Calculated properties

Hf2(CN2)N2 (space group P-3m1) was studied in r²SCAN, where its unit cell volume (7 atoms) equals 86.03 Å³ and its volume per atom equals 12.29 Å³.
Li4CrO5 (space group P-1) was studied in r2SCAN+rVV10, where its unit cell volume (Z = 2) equals 163.6 Å³.